Computed values

At the the study of a defect (r2SCAN+rVV10, against HSE06's band edges, with one trapped carrier's self-interaction removed) level, Na at an interstitial site in Pb2Ti3O8 (space group C2/m) shows a mid-gap defect formation energy in the most favourable chemical-potential limit of 0.75 eV and a formation energy of the interstitial with the Fermi level at midgap, referenced to the pure element of -1.03 eV.
At the HSE06 level, the (11-20) surface of InNiO3 (space group R3c) (7.8 Å thick film) (remark: doubtful: it includes the strain energy of another functional's geometry) shows a surface energy σ of 0.9 J m⁻².
At the r2SCAN+rVV10 level, Cs4CeAc3Se8 (space group R-3m) shows a μ_Ce of 1.02 Bohr magnetons.
At the r2SCAN+U level, PrNiO3 (space group Pnma) shows a ⟨q_Bader⟩(Pr) of 2.23 e, a ⟨q_Bader⟩(Ni) of 1.44 e and a ⟨q_Bader⟩(O) of -1.22 e.
At the PBEsol level, MnFeSi4 (space group P4/mmm) shows a net magnetization of 0.0 μB per atom.
According to r2SCAN+rVV10, WMo3Se2S6 (space group P-6m2) has a high-frequency edge of the phonon DOS of 467 cm-1, a phonon band centre of 269 cm-1, a Debye temperature from the first moment of the phonon density of states of 517 K, a widest gap in the phonon density of states of 35 cm-1, a vibrational energy at 0 K of 50.1 meV atom⁻¹ and a constant-volume specific heat capacity at 298 K of 0.312 J/g·K.
According to r²SCAN, ZrRu2 (space group Fd-3m) has a zz component of the Zr electric-field-gradient tensor in its principal axis system of 0.07 ×10²¹ V/m², a zirconium electric field gradient (EFG) asymmetry parameter of 0.00, a size of the Zr NMR quadrupolar coupling C_Q of 0.298 MHz, a highest NQR transition frequency for Zr of 0.089 MHz, a zz component of the Ru electric-field-gradient tensor in its principal axis system of -4.66 ×10²¹ V/m² and a ruthenium electric field gradient (EFG) asymmetry parameter of 0.03.
As measured, MgO (Fm-3m) has a cohesive energy of 5.25 eV per atom (heat of vaporization). As measured, MgO (halite structure, Fm-3m) has a density of 3.581 g/cm³ (calculated from X-ray cell). At the r²SCAN level, h-magnesium monoxide (space group P63/mmc) shows an E_hull of 62 meV atom⁻¹, an E_coh of 5.19 eV/atom and a volumetric mass density of 3.04 g/cm³.
At the PBEsol+DMFT level, Y5CoHg4 (space group P4/mmm) (at 1 GPa) shows a maximum PM-phase persistent d-shell moment of 0.721 Bohr magnetons, a highest instantaneous on-site magnetic moment of the d electrons of 1.591 Bohr magnetons and a quasiparticle mass enhancement 1/Z of 1.340.
According to r2SCAN+rVV10, a cubic HgF2(110)/cubic GaAs(110) junction has a work per unit area to separate the interface into two free surfaces of 2.01 J m⁻² and a minimum distance across the interface d_min of 1.84 Å.
At the G₀W₀@r2SCAN level, Ti2Si (space group I4/mcm) shows a G0W0 electron lifetime at 2 eV of 5.2 fs, a G0W0 electron inelastic mean free path at 2 eV of 1.4 nm, a G0W0 electron inelastic mean free path at 5 eV of 0.4 nm, an inelastic lifetime τ of 2 eV holes in the G0W0 approximation of 3.7 fs and an inelastic mean free path (IMFP) of 2 eV holes from G₀W₀ of 1.3 nm.
At the r²SCAN level, V5RhSi2 (space group P-4m2) shows a free-carrier plasma frequency of 3.9 eV, a ⟨v_F²⟩^(1/2) of 0.33 ×10⁶ m/s, a ħω_ln of 28 meV, a coupling-weighted RMS phonon energy of 30 meV, an EPC constant λ × second moment of the phonon energy ⟨ω²⟩ of 510 meV² and a λ-weighted median phonon energy of 29 meV.
At the r2SCAN with HSE06 band edges level, N vacancy in Y2ScN3 (space group P-3m1) (site 2d at 1/3 2/3 0.85, in the growth that favours it most) (remark: further charges may be stable; Its formation energy is below zero at every Fermi level, so either the crystal takes up this defect in bulk, or a competing phase that would limit it isn't listed) shows an E_form at the VBM (q = +3) of -3.03 eV and an E_form at the VBM (q = +2) of -2.75 eV.
According to HSE06, Rb4AgPu3S8 (space group R-3m) has a calculated energy gap for one spin direction of 3.23 eV.
According to r2SCAN+rVV10, InSnSe (space group I4/mmm) has an E_f of -0.4 eV/atom.
According to r²SCAN, KTiO6I (space group P312) has a cell volume per atom of 15 A^3/atom.
At the r²SCAN level, FeCo2Ir (space group P4/mmm) shows an unscreened Drude plasma frequency ħω_p of 6.26 eV, a minimum unscreened plasma energy over polarizations of 5.94 eV, a −Re(ε)/Im(ε) at a wavelength of 633 nm of 0.18, a solar energy absorption of an opaque layer of 36 %, a luminous transmittance of a 10 nm thick film of 23 % and a width of the energy range where the principal components of Re ε differ in sign of 0.00 eV.
According to r²SCAN, Sr3AtO6 (space group R-3) has an E_f of -2.1 eV/atom.
At the r2SCAN shifted to the HSE06 gap level, Rb3Ag2CeF9 (space group P-3m1) shows a calculated excess of the optical onset over the energy gap of 0.00 eV, a direct-transition absorption onset at α = 10 × 10⁴ cm⁻¹ of 1.95 eV, an optical absorption coefficient for vertical transitions at a wavelength of 589 nm of 60 per μm and an ideal solar cell efficiency for a 0.5 μm thick absorber with direct absorption only of 21.5 %.
At the r²SCAN level, LaGaGe (space group Cc) shows a mean La Bader volume of 23.6 Å^3, a mean Ga Bader volume of 21.2 Å^3 and a mean Ge Bader volume of 25.4 Å^3.
At the r2SCAN with HSE06 band edges level, a native O interstitial in γ-YPS shows a (2+/+) double donor level above the valence band of 0.80 eV, a (2+/+) double donor level below the conduction band of 5.92 eV, a (+/0) donor level above the valence band of 0.93 eV, a (+/0) donor level below the conduction band of 5.80 eV, a (0/2-) transition level above the valence band of 2.85 eV and a (0/2-) transition level below the conduction band of 3.88 eV.
At the HSE06 level, FePd5Se (space group P4/mmm) shows a calculated band gap of 0.0 eV.
According to r2SCAN+rVV10, lithium ditellurite (Li2Te2O5) (space group P21/c) has a CBM effective mass of 3.40 m_0.
According to PBEsol, PdNiO2 (space group R-3m) (-1% (0001) biaxial strain) has a lowest optical-branch frequency at the BZ center (negative for an imaginary mode) of 148.5 cm-1.